- TiVCu in P4/nmm: r²SCAN interband ε2 (3 eV) 20, interband ε2 (5 eV) 8.5
- NiCr5S8 in P2/m: r²SCAN mean phonon frequency (Ni) 139 cm-1, mean phonon frequency (Cr) 221 cm-1, mean phonon frequency (S) 263 cm-1
- La8NiCu2 in C2/m: r²SCAN mean Bader charge (La) 0.64 e, mean Bader charge (Ni) -1.78 e, mean Bader charge (Cu) -1.67 e
- Al5N4As in Cm, Se dopant on a N site (site 1 of 2), 1/12 substitution: HSE06 density of states within about 0.4 eV of the Fermi level 0.073 states/eV per atom